Simulation summary

compound	symmetry	case	functional	result
CuNi4S8	F-43m	-	r2SCAN	convex hull distance ΔE_hull 52 meV atom⁻¹; cohesive energy 3.93 eV per atom; total DOS at the Fermi energy 0.41 per eV per atom; unenhanced Sommerfeld coefficient γ 12.5 mJ/(mol K²); ρ_calc 4.34 g/cc
Ti3CuAl2N	Fd-3m	-	r2SCAN	convex hull distance ΔE_hull 0.0 meV atom⁻¹; cohesive energy 5.20 eV per atom; total DOS at the Fermi energy 0.65 per eV per atom; unenhanced Sommerfeld coefficient γ 10.64 mJ/(mol K²); ρ_calc 4.92 g/cc
La4Pt2Au3	P-3m1	-	r2SCAN	convex hull distance ΔE_hull 106 meV atom⁻¹; cohesive energy 5.11 eV per atom; total DOS at the Fermi energy 0.65 per eV per atom; unenhanced Sommerfeld coefficient γ 13.77 mJ/(mol K²); ρ_calc 11.47 g/cc; DFT+SOC formation energy -0.948 eV per atom
Sr2Ca2Ru4SiGe3	I4mm	+2.4% biaxial (001) strain at constant perpendicular cell length	PBEsol+DMFT	electronic specific heat coefficient 9.80 mJ/(mol K²)